Computed values

In₃Te₅Zn (P3m1, #156) by rev-vdW-DF2 => volume of the unit cell (Z = 1) 308.6 Å³
Ca₂GeRh₄Sn₃ (P-4m2, #115) by r²SCAN => volume of the conventional unit cell 205.3 Å³, number of formula units Z 1
Se₃SnTe₃Zr₂ (Cm, #8) by rVV10 => volume of the conventional unit cell 534.0 Å³, number of formula units Z 2
Na3TlF6 (R3) by r2SCAN+rVV10 => unit cell volume (hexagonal axes) 420.6 Å³, number of atoms in the cell 30, volume per atom 14.02 Å³
ordered Zr₀.₅Ti₀.₅O₂ (I-4m2, #119) by MACE-MPA-0+D3(BJ) (machine-learned potential) => cell volume (12 atoms) 158.3 Å³
PbAl2ZrO6 (P4/mmm) by GGA-PBEsol => volume of the conventional unit cell (Z = 1) 101.5 Å³
MoSe₄W (P-6m2, #187) by rVV10 => conventional cell volume 128.0 Å³, number of formula units Z 1
TiS (P-6m2) by LDA => unit cell volume (Z = 1) 27.98 Å³, volume per atom 13.99 Å³
AgAlCd₂Se₄ (I-42m, #121) by r²SCAN => cell volume (Z = 2) 427.2 Å³
MgAg2SnSe4 (C2) by r²SCAN => cell volume V 437.7 Å³, number of atoms in the cell 16
Mg₂RaSe₃ (Immm, #71) by PET-MAD-S 1.6 (machine-learned potential) => cell volume V (Z = 2) 329.8 Å³, volume per atom 27.49 Å³
AgLiSc₂Se₃Te (P1, #1) by PET-MAD-S 1.6 (machine-learned potential) => volume of the conventional unit cell (8 atoms) 228.8 Å³
MgPbSSe (P3m1) by GGA-PBEsol => cell volume V (Z = 1) 120.3 Å³, volume per atom 30.08 Å³
trirutile CoO₆Ta₂ by RPBE => volume of the unit cell (Z = 2) 215.8 Å³
CoTe (I4/m, #87) by GGA-PBEsol => unit cell volume 297.1 Å³, number of atoms in the cell 16
Cu₂Ga₂LaZr (P-6m2, #187) by BEEF-vdW => unit-cell volume 119.1 Å³, number of atoms in the cell 6, volume per atom 19.84 Å³
AgCl₆RhTl₂ (Fm-3m, #225) by r²SCAN => volume of the unit cell 992.3 Å³, number of formula units Z 4
Ca₂IrMnSi₂ (P-4m2, #115) by r²SCAN => cell volume 118.6 Å³, number of atoms in the cell 6
Cu₂O₃Zn (Immm, #71) by GGA-PBE => cell volume V 117.7 Å³, number of formula units Z 2
C₂GaPbSc₄ (P-6m2, #187) by r2SCAN-L => unit cell volume 143.6 Å³, number of atoms in the cell 8, volume per atom 17.95 Å³
Li3TlTe3 (Pm-3m) by MACE-MPA-0 (machine-learned potential) => volume of the unit cell 223.1 Å³, number of formula units Z 1, volume per atom 31.87 Å³
N₂₄Ta₇Zr₉ (R-3, #148) by r²SCAN => cell volume V (hexagonal axes) 1489 Å³, number of atoms in the cell 120, volume per atom 12.41 Å³
MgTl₂ (I4/mmm, #139) by r²SCAN => conventional cell volume (Z = 2) 158.0 Å³, volume per atom 26.33 Å³
AlGaIn₂Se₄ (I-42m, #121) by HSE => unit cell volume 413.4 Å³, number of formula units Z 2
B₂K₃O₆Sm (Pnma, #62) by r²SCAN => volume of the conventional unit cell (48 atoms) 713.8 Å³
OsSb₂ (Pnnm, #58) by r²SCAN => cell volume 130.0 Å³, number of atoms in the cell 6
BrClO₂Sc₂ (Pmm2, #25) by SevenNet-0+D3(BJ) (machine-learned potential) => unit cell volume 114.0 Å³, number of formula units Z 1, volume per atom 19.01 Å³
Al₂CuPdTa₂ (C2/m, #12) by SevenNet-l3i5 (machine-learned potential) => unit cell volume 183.8 Å³, number of formula units Z 2, volume per atom 15.32 Å³
low kalsilite (AlKO₄Si) by GGA-PBE => cell volume V 208.9 Å³, number of atoms in the cell 14
Li2MgZrO4 (I-4m2) by r²SCAN => cell volume (Z = 2) 158.6 Å³
WO3 (Im-3) by PET-OMat-S (machine-learned potential) => cell volume 459.0 Å³, number of formula units Z 8
B₅CMo₄Sc₄ (P1, #1) by PET-OMAD-S (machine-learned potential) => conventional cell volume 191.8 Å³, number of formula units Z 1